LiPd2Ag3 (Cmmm, #65)
functional: phonons alone in r2SCAN, at 300 K
electron λ_mfp (300 K, r2SCAN, any SOC correction applied): 39.0 nm
r2SCAN electron-phonon resistivity at 300 K, SOC-corrected where applicable: 3.49 μΩ-cm